C10H10LiNO3 (C2) / r²SCAN (remark: signs depend on the cell's orientation) / second-harmonic coefficient (d22) -3.05 pm/V / second-harmonic coefficient (d23) -2.08 pm/V / second-harmonic coefficient (d14) -1.37 pm/V / second-harmonic coefficient (d16) -1.32 pm/V
lanthanum tungsten nitride (LaWN3) (R3c) / r²SCAN (remark: signs depend on the cell's orientation) / second-harmonic coefficient (d33) 70.3 pm/V / second-harmonic coefficient (d31) 44.8 pm/V / second-harmonic coefficient (d22) 19.0 pm/V
Cu3VTeS3 (R3m) / r²SCAN (remark: signs depend on the cell's orientation) / second-harmonic coefficient (d31) -18.9 pm/V / second-harmonic coefficient (d33) -12.1 pm/V / second-harmonic coefficient (d22) -3.68 pm/V
BaCaMgAsP (Cmc21) / r²SCAN (remark: signs depend on the cell's orientation) / second-harmonic coefficient (d33) -42.1 pm/V / second-harmonic coefficient (d31) -4.23 pm/V / second-harmonic coefficient (d32) -0.48 pm/V
Cs3O3Sb (P213) / r²SCAN (remark: signs depend on the cell's orientation) / second-harmonic coefficient (d14) -0.21 pm/V
indium(I) tetrafluoroborate (InBF4) (Pmn21) / r²SCAN (remark: signs depend on the cell's orientation) / second-harmonic coefficient (d31) -0.83 pm/V / second-harmonic coefficient (d33) -0.70 pm/V / second-harmonic coefficient (d32) -0.47 pm/V
BeO4Zn3 (I-42m) / r²SCAN (remark: signs depend on the cell's orientation) / second-harmonic coefficient (d14) 5.09 pm/V
K2Sn2O3 (I213) / r²SCAN (remark: signs depend on the cell's orientation) / second-harmonic coefficient (d14) -1.51 pm/V
Cu6NbS8Ta (P-4m2) / r²SCAN (remark: signs depend on the cell's orientation) / second-harmonic coefficient (d31) -7.13 pm/V
AlInO6Zn3 (R3m) / r²SCAN (remark: signs depend on the cell's orientation) / second-harmonic coefficient (d33) -2.51 pm/V / second-harmonic coefficient (d31) -0.15 pm/V / second-harmonic coefficient (d22) -0.06 pm/V
paralstonite barium calcium carbonate / r²SCAN (remark: signs depend on the cell's orientation) / second-harmonic coefficient (d11) -0.60 pm/V
CuGaGeTe4 (I-4) / r²SCAN (remark: signs depend on the cell's orientation) / second-harmonic coefficient (d14) -317 pm/V / second-harmonic coefficient (d31) -98.7 pm/V
K2O12P4Zn (Cc) / r²SCAN (remark: signs depend on the cell's orientation) / second-harmonic coefficient (d13) 0.14 pm/V / second-harmonic coefficient (d12) -0.11 pm/V / second-harmonic coefficient (d31) -0.09 pm/V / second-harmonic coefficient (d11) 0.09 pm/V / second-harmonic coefficient (d33) 0.05 pm/V / second-harmonic coefficient (d32) -0.04 pm/V
InS5SbSr2 (Cmc21) / r²SCAN (remark: signs depend on the cell's orientation) / second-harmonic coefficient (d32) 4.66 pm/V / second-harmonic coefficient (d31) 3.74 pm/V / second-harmonic coefficient (d33) 3.65 pm/V
yttrium molybdate (Y2Mo3O12) (P-421m) / r²SCAN (remark: signs depend on the cell's orientation) / second-harmonic coefficient (d14) 1.76 pm/V
SSe2Zn3 (Cc) / r²SCAN (remark: signs depend on the cell's orientation) / second-harmonic coefficient (d33) -20.3 pm/V / second-harmonic coefficient (d12) -14.2 pm/V / second-harmonic coefficient (d11) 14.2 pm/V / second-harmonic coefficient (d32) 10.2 pm/V / second-harmonic coefficient (d31) 10.1 pm/V / second-harmonic coefficient (d13) -0.04 pm/V